- La<sub>3</sub>YO<sub>6</sub> (space group R-3, No. 148): r2SCAN total magnetic moment 0.00 μB/formula unit